DFT results

When MnPtHfO6 in P4_2nm, no. 102 is calculated with r2SCAN+U, the unsigned quadrupole coupling constant (QCC) of Hf is 1015 MHz and the frequency of the uppermost Hf NQR line is 199 MHz.

When BaRh3Si6 in Cmcm, no. 63 is calculated with DFT (r2SCAN), the occupation n_5p per Ba atom is 5.9, the occupied Ba 5p band center relative to the Fermi level is -13.86 eV, the occupation n_4d per Rh atom is 8.4, the occupied Rh 4d band center relative to the Fermi level is -3.94 eV, the occupation n_3p per Si atom is 2.7 and the occupied Si 3p band center relative to the Fermi level is -4.21 eV.

When BaSrGa2Se5 in P2_1/c, no. 14 is calculated with DFT (r2SCAN), the density ρ is 4.90 g/cm³, the energy relative to competing phases is 42 meV atom⁻¹ and the cohesive energy (E_coh) is 3.95 eV atom⁻¹.

When SiNF in Pmn2_1, no. 31 (for T = 600 K) is calculated with r2SCAN+rVV10, the median speed of the phonons responsible for heat conduction along the easiest heat-flow direction is 4.9 km/s and the median lifetime of the phonons responsible for heat conduction along the easiest heat-flow direction is 1.5 ps.

We ran r2SCAN+rVV10 on CsSmGeS4 in P2_12_12_1, no. 19 and found that its hole effective mass along [010] is 0.36 m0, its a-axis hole effective mass is 4.5 m0 and its m_h* along c is 29 m0.

When a Pb atom occupying a Ta lattice site in TaW7 in P4/mmm, no. 123 (1 out of 4) is calculated with SOGGA (remark: doubtful: it includes the strain energy of another functional's geometry), the ΔE_sub is 3.7 eV.

We ran DFT (r2SCAN) on ordered Cs0.5Rb0.5LiTe in P4mm, no. 99 and found that its density ρ is 3.936 g/cm³, its ⟨d_NN⟩ is 3.171 Å, its unit cell dimension a is 5.011 Å, its cell parameter along the c axis is 8.188 Å and its average distance from the Te site to its 4 nearest neighbors is 2.902 Å.

We ran r2SCAN+rVV10 on C14H12O4 in P-1, no. 2 and found that its mean atomic volume is 9 Å³ per atom.